| formula | space group | system | functional | remark | result |
|---|---|---|---|---|---|
| CuBaSi2P3 | P21/m | Ge_P, 4f site at (0.38, 0.55, 0.25) | r2SCAN with HSE06 band edges | further charges may be stable | ZPL (e⁻ capture at q = 0) 0.64 eV; structural relaxation energy after a defect of charge 0 captures an electron 0.20 eV; mean energy of the phonons coupled to electron capture by a center of charge 0 33 meV; Huang–Rhys factor S (lower bound, electron capture, q = 0) 6.0; classical electron capture barrier ΔE_b (initial charge 0) 0.24 eV; emission peak energy for radiative electron capture in charge state 0 0.44 eV |
| PbGa5PdRu5 | P1 | widely separated impurity pair | r2SCAN | - | average DOS within approximately ±0.4 eV of the Fermi level 0.464 states/eV per atom |
| GaSc2N3 | Pmmm | lattice fixed to that of Sc2InN3 | HSE06 | - | theoretical bandgap 1.64 eV |
| InAg2BS4 | I-4 | biaxially strained by +2% in the (001) plane | GW (G0W0 from HSE06) | - | theoretical bandgap 2.48 eV |
| TiLaMg6 | P4/mmm | - | HISS | not the ground state | magnetic moment per atom 0.18 μB per atom |
| Zn2Ag3Mg3 | Immm | - | r2SCAN | - | Bader volume averaged over Mg sites 6.1 Å^3; Bader volume averaged over Ag sites 27.4 Å^3; Bader volume averaged over Zn sites 18.1 Å^3 |
| VBaNaF6 | P312 | biaxially strained by +0.5% in the (0001) plane | LDA | - | average volume per atom 15.1 Å^3/atom |
| messelite (Ca2Fe(PO4)2·2H2O) | - | - | r2SCAN+U shifted to the HSE06 gap | - | n_∞ 1.68; clamped-ion dielectric permittivity ε(∞) 2.81; optical constant n at 589 nm 1.69; static electronic birefringence 0.025; birefringence value (Δn) at λ = 589 nm 0.026; constringence 66 |
| GaPtSc2 | P21/m | - | r2SCAN | - | average volume per atom 18.8 Å^3/atom |
| (10-11)-oriented alpha-Al3Y surface | - | 2 Al termination above Y | r2SCAN | - | direction-averaged surface stress (tensile positive) 0.5 N/m |
| ordered BaTe0.75Se0.25 | Pmmm | - | r2SCAN+rVV10 shifted to the HSE06 gap | - | n_∞ 2.30; clamped-ion dielectric permittivity ε(∞) 5.30; optical constant n at 589 nm 2.50; static electronic birefringence 0.002; birefringence value (Δn) at λ = 589 nm 0.005; energy at which direct absorption first reaches 1 per micrometre 2.67 eV |
| Zn15Rh | P-6m2 | - | r2SCAN | - | real part of the dielectric function at 633 nm -8.1; Im(ε) at 633 nm 31 |